We ran r2SCAN meta-GGA on ZrSn$_{2}$O$_{6}$ (P4$_{2}$/mnm) and found that its volume of the unit cell (18 atoms) is 222.8 Å³.
When HfV$_{3}$S$_{5}$Te$_{3}$ (P3m1) is calculated with r²SCAN+D3(BJ), the volume of the unit cell (Z = 1) is 253.5 Å³.